Computed values

Q: What does r2SCAN with independent particles and HSE06's gap, at long wavelengths give for SiS2 (space group Fdd2) (gap: HSE06, wavelength: 589, thickness: 500)?
A: The long-wave refractive index by independent particles is 2.20 and the long-wave birefringence by independent particles is 0.054.

Q: What does DFT (r2SCAN) give for a (100) slab of CaIn2Ir4Ge4 (calcium indium iridium germanide) (space group I-42m) (10.3 Å thick layer)?
A: The density of states within about 0.2 eV of the Fermi level is 0.424 states/eV per atom.